First-principles data

r2SCAN+rVV10 predicts that orthorhombic TiSi(110)/hexagonal K3Sb(10-11) (remark: this method failed a lab check: work of separation) has a work of separation W_sep of 0.82 J m⁻². r2SCAN meta-GGA gives Zr9Mo4Fe (P63/mmc) a spontaneous magnetization of 0.046 T and a spin polarisation P(E_F) of -6 %. r2SCAN+rVV10 gives monoclinic Br8 Na1 Pb2 Sb1 (P2/m) a DOS effective mass m_d* of the conduction band of 3.0 m_e, a CB effective density of states at 300 K of 1.3e+20 cm^-3, an energy separation between the two lowest conduction bands of 0.00 eV, a hole mass of 0.83 m_e, a density-of-states mass m_d* for holes of 0.83 m_e and an effective valence band density of states (300 K) of 1.9e+19 cm^-3. r2SCAN meta-GGA gives Sr4Ni3O9 (P321) (remark: the magnetic order is undecided) a net spin moment of 0.04 μB per atom. HSE06 hybrid DFT gives fluorine incorporated on the nitrogen site in amorphous Al3NO3 (average over sites) (remark: this method failed its lab check in oxides; a learned potential made the glass; the carrier often lies away from the defect) an acceptor ionization energy (0/−) of 4.50 eV and an E_c − ε(0/−) of 0.07 eV. vdW-DF3-opt2 predicts that nevskite (BiSe) (P-3m1) (+1.5% shear strain between [11-20] and [0001]) has an energy difference ΔE with respect to the unstrained lattice of 0.558 meV/atom and a stress in shear of 0.411 GPa. r2SCAN+rVV10 gives monoclinic C10H18N2S2 (C2/c) a magnitude of the S quadrupole coupling constant of 33.9 MHz and a highest-frequency S NQR line of 19.0 MHz. HSE06 hybrid DFT gives orthorhombic N1 O1 Te2 Y3 (Pnma) a computed minimum direct band gap of 1.81 eV, a computed band-gap energy (incl. SOC) of 1.72 eV and a computed E_g^dir (with SOC) of 1.74 eV. r2SCAN meta-GGA gives monoclinic intermetallic Sr3Pt2Sn4 (C2/m) a spectral reflectance R(λ) at 450 nm of 50 %, a spectral reflectance R(λ) at 550 nm of 45 %, a spectral reflectance R(λ) at 633 nm of 46 % and a spectral reflectance R(λ) at 650 nm of 48 %. r2SCAN meta-GGA predicts that tetragonal intermetallic VNi15Sn4 (P4/mmm) has an average volume of vanadium atoms by Bader partitioning of 9.2 Å3, an average volume of nickel atoms by Bader partitioning of 11.7 Å3 and an average volume of tin atoms by Bader partitioning of 14.7 Å3. r2SCAN meta-GGA gives monoclinic Na5PuS5 (sodium plutonium sulfide) (C2/m) a hole effective mass along the b axis of 4.0 m_e, an effective mass of holes at an angle of 13° to [10−1] of 5.8 m_e and an effective mass of holes at an angle of 16° to [101] of 9.7 m_e. vdW-DF3-opt1 predicts that rhombohedral Ag2CdSnBr6 (silver cadmium tin bromide) (R3) has an E_form of -0.82 eV atom⁻¹. r2SCAN meta-GGA gives BaPdAuZn (R3m) a spectral extent of optical hyperbolicity of 0.00 eV and an average imaginary part of the interband relative permittivity (800–2500 nm) of 37. MACE-MPA-0 (machine-learned potential) gives tetragonal intermetallic AgCo3CuAl3 (P4mm) an E_form of -0.07 eV atom⁻¹. r2SCAN meta-GGA predicts that orthorhombic intermetallic AgZn3 (Pmm2) has an ε″ (interband, 0.5 eV) of 27, an ε″ (interband, 0.75 eV) of 19, an ε″ (interband, 1 eV) of 19, an ε″ (interband, 1.25 eV) of 12, an ε″ (interband, 1.5 eV) of 12 and an ε″ (interband, 2 eV) of 30. r2SCAN+rVV10 predicts that amorphous GeAsSe (atomic ratio Ge:As:Se = 34:26:40) (remark: a learned potential made the glass) has a material density of 4.67 g/cc.